{"compound": "vanadium diarsenide (VAs2)", "space_group": "C2/m, No. 12", "system": "holes", "method": "HSE06 with spin–orbit coupling", "S (600 K, doping 1e+18 cm⁻³) [uV/K]": -34, "S (600 K, doping 1e+19 cm⁻³) [uV/K]": -33, "S (600 K, doping 1e+20 cm⁻³) [uV/K]": -21, "S (600 K, doping 1e+21 cm⁻³) [uV/K]": 60}
{"compound": "CaO6Sr5", "space_group": "C2/m, No. 12", "system": "holes", "method": "HSE06 with spin–orbit coupling", "S (600 K, doping 1e+18 cm⁻³) [uV/K]": 808, "S (600 K, doping 1e+19 cm⁻³) [uV/K]": 609, "S (600 K, doping 1e+20 cm⁻³) [uV/K]": 413, "S (600 K, doping 1e+21 cm⁻³) [uV/K]": 227}
{"compound": "GeInSe3", "space_group": "P-31m, No. 162", "system": "free carriers (electrons)", "method": "HSE06 with spin–orbit coupling", "S (600 K, doping 1e+18 cm⁻³) [uV/K]": -336, "S (600 K, doping 1e+19 cm⁻³) [uV/K]": -156, "S (600 K, doping 1e+20 cm⁻³) [uV/K]": -49}
{"compound": "gasparite-(La) (lanthanum arsenate)", "system": "free carriers (electrons)", "method": "r²SCAN with spin–orbit coupling", "S (600 K, doping 1e+18 cm⁻³) [uV/K]": -525, "S (600 K, doping 1e+19 cm⁻³) [uV/K]": -330, "S (600 K, doping 1e+20 cm⁻³) [uV/K]": -154, "S (600 K, doping 1e+21 cm⁻³) [uV/K]": -41}
{"compound": "MoS4W", "space_group": "Amm2, No. 38", "system": "holes", "method": "HSE06 with spin–orbit coupling", "S (600 K, doping 1e+18 cm⁻³) [uV/K]": 540, "S (600 K, doping 1e+19 cm⁻³) [uV/K]": 343, "S (600 K, doping 1e+20 cm⁻³) [uV/K]": 160, "S (600 K, doping 1e+21 cm⁻³) [uV/K]": 62}
{"compound": "beta-calcium nitride", "system": "free carriers (electrons)", "method": "r²SCAN with spin–orbit coupling", "S (600 K, doping 1e+18 cm⁻³) [uV/K]": -432, "S (600 K, doping 1e+19 cm⁻³) [uV/K]": -240, "S (600 K, doping 1e+20 cm⁻³) [uV/K]": -87}
{"compound": "InSe3Si", "space_group": "P-31m, No. 162", "system": "free carriers (electrons)", "method": "r²SCAN with spin–orbit coupling", "S (600 K, doping 1e+18 cm⁻³) [uV/K]": -358, "S (600 K, doping 1e+19 cm⁻³) [uV/K]": -181, "S (600 K, doping 1e+20 cm⁻³) [uV/K]": -115}
{"compound": "β-ZnP2", "space_group": "P21/c", "system": "electrons", "method": "HSE06 with spin–orbit coupling", "S (600 K, doping 1e+18 cm⁻³) [uV/K]": -598, "S (600 K, doping 1e+19 cm⁻³) [uV/K]": -404, "S (600 K, doping 1e+20 cm⁻³) [uV/K]": -231, "S (600 K, doping 1e+21 cm⁻³) [uV/K]": -78}